First-principles data

Calculations on SnN2Se2 in C2/m with r²SCAN and r²SCAN+rVV10 yield a static dielectric constant ε_0 of 9.7.

With DFT-r2SCAN, we obtain for Ca₂MgMoN₄ in Pmn2₁, No. 31 a static dielectric constant ε_0 of 10.6.

With r²SCAN and HSE06, we obtain for Gd3FeAlS7 in P63 a static dielectric constant ε_0 of 16.1.

Calculations on Sr₂CaF₆ in Immm, No. 71 with DFT-r2SCAN yield a static dielectric constant ε_0 of 7.1.